| Compound | Symmetry | System | Method | Result | measured |
|---|---|---|---|---|---|
| ordered AlP₀.₅As₀.₅ | P4̄m2 | P = 8 GPa | PBEsol | lowest optical phonon at the zone centre (negative if imaginary) 89.61 cm⁻¹ | - |
| Fe₂Co | I4/mmm | P = 8 GPa | PBEsol | lowest optical phonon at the zone centre (negative if imaginary) 260.1 cm⁻¹ | - |
| chalcopyrite zinc silicon nitride | - | -1% (110) biaxial strain | r2SCAN | lowest optical phonon at the zone centre (negative if imaginary) 185.1 cm⁻¹; mean electronic relative permittivity 4.832; long-wavelength refractive index (mean over directions) 2.198 | ZnSiN2 (Pna21): refractive index = 2.205 (film, at 676.4 nm, along c, TE max guided mode, assumed to be n_z) |
| InAl3Sb4 | R3m | - | PBEsol | lowest optical phonon at the zone centre (negative if imaginary) 32.14 cm⁻¹ | - |
| K₃Br₂Cl | Cmcm | - | r2SCAN | lowest optical phonon at the zone centre (negative if imaginary) 62.00 cm⁻¹; mean electronic relative permittivity 2.383; long-wavelength refractive index (mean over directions) 1.544 | - |
| MgHg₂ZnTe₄ | P3m1 | lattice fixed to that of CdHg₂ZnTe₄ | PBEsol | lowest optical phonon at the zone centre (negative if imaginary) 18.99 cm⁻¹ | - |
| KHBrI | Pm | - | PBEsol | lowest optical phonon at the zone centre (negative if imaginary) 36.37 cm⁻¹; mean electronic relative permittivity 2.849; long-wavelength refractive index (mean over directions) 1.688 | - |
| ZrTiGe₂O₈ | Immm | P = 5 GPa | PBEsol | lowest optical phonon at the zone centre (negative if imaginary) 35.11 cm⁻¹ | - |
| HfSSe | P3m1 | - | HSE06+D3(BJ) | lowest optical phonon at the zone centre (negative if imaginary) 24.01 cm⁻¹ | - |
| Zn₂Al | Cmmm | lattice fixed to that of Ag₂Al | r2SCAN | lowest optical phonon at the zone centre (negative if imaginary) 42.30 cm⁻¹ | - |
| Y2Pt2In | Immm | - | HSE06 | lowest optical phonon at the zone centre (negative if imaginary) 69.39 cm⁻¹ | - |
| Pd₃Ag₂AuO₆ | P2/m | - | SevenNet-0 (machine-learned potential) | lowest optical phonon at the zone centre (negative if imaginary) 54.23 cm⁻¹ | - |
| Ca₃AuN | Pm3̄m | - | HSE12s | lowest optical phonon at the zone centre (negative if imaginary) 72.31 cm⁻¹ | - |
| Pb₂HfZrO₆ | P1 | P = 3 GPa | HSE06 | lowest optical phonon at the zone centre (negative if imaginary) 14.05 cm⁻¹ | - |
| MgHgPb2P4 | I-4 | - | PET-OMAD-S (machine-learned potential) | lowest optical phonon at the zone centre (negative if imaginary) 42.25 cm⁻¹; mean lattice thermal conductivity at 300 K 3.606 W/(m K); lattice thermal conductivity across the c axis at 300 K 3.704 W/(m K); lattice thermal conductivity along the c axis at 300 K 3.409 W/(m K); mean lattice thermal conductivity at 300 K with a single isotope of each element 3.635 W/(m K) | - |
| AgGaSTe | Cc | - | MACE-MPA-0+D3(BJ) (machine-learned potential) | lowest optical phonon at the zone centre (negative if imaginary) 32.00 cm⁻¹ | - |
| Co₂MnNiB₂ | Fmm2 | applied [001]–[100] shear of +1.5% | r2SCAN | lowest optical phonon at the zone centre (negative if imaginary) 143.9 cm⁻¹ | - |
| NbCo2Cu | Fm-3m | +0.75% biaxial strain in the (001) plane | PBEsol | lowest optical phonon at the zone centre (negative if imaginary) 206.3 cm⁻¹ | - |
| KN3 | R-3m | - | LDA | lowest optical phonon at the zone centre (negative if imaginary) 142.7 cm⁻¹ | - |
| Ruddlesden–Popper Cs₃Cd₂Cl₇ | - | - | PBEsol | lowest optical phonon at the zone centre (negative if imaginary) 27.42 cm⁻¹; mean electronic relative permittivity 3.217; long-wavelength refractive index (mean over directions) 1.794; birefringence (extraordinary less ordinary index) -0.028 | - |
| BaCu₂Se₂ | P3̄m1 | - | PBEsol | lowest optical phonon at the zone centre (negative if imaginary) 37.83 cm⁻¹ | - |
| diindium pentatelluride (In₂Te₅) | I4/m | - | PBEsol | lowest optical phonon at the zone centre (negative if imaginary) 39.38 cm⁻¹ | - |
| hexagonal FeGe | P6/mmm | -1.5% biaxial strain in the (10-10) plane | r2SCAN | lowest optical phonon at the zone centre (negative if imaginary) 112.7 cm⁻¹ | - |
| ScSbSe | P4/nmm | under uniaxial strain of +1.5% in the [001] direction | HSE06 | lowest optical phonon at the zone centre (negative if imaginary) 48.48 cm⁻¹ | - |